DFT results

Al$_3$Cr [C2/m, monoclinic] by DFT (r2SCAN) → E above hull 56 meV atom⁻¹, E$_{coh}$ per atom 3.71 eV per atom, DOS at the Fermi level 0.38 per eV per atom, bare Sommerfeld coefficient 3.64 mJ/(mol K²), volumetric mass density 3.73 g/cm3
V$_2$ZrC$_2$ [R$\bar{3}$m, rhombohedral] by PBEsol+DMFT → electronic heat capacity coefficient 6.040 mJ/(mol K²)
langasite-type STGS (Sr3Ga3TaSi2O14) by DFT (r2SCAN) → S$_{vib}$(50 K) 34 J/(mol K), S$_{vib}$(100 K) 126 J/(mol K), S$_{vib}$(200 K) 306 J/(mol K), S$_{vib}$(298 K) 458 J/(mol K), S$_{vib}$(600 K) 789 J/(mol K), S$_{vib}$(1000 K) 1063 J/(mol K)
GaNiLa [P2$_1$/c, monoclinic] by DFT (r2SCAN) → E above hull 0.0 meV atom⁻¹, E$_{coh}$ per atom 4.42 eV per atom, DOS at the Fermi level 0.46 per eV per atom, bare Sommerfeld coefficient 3.24 mJ/(mol K²), volumetric mass density 7.13 g/cm3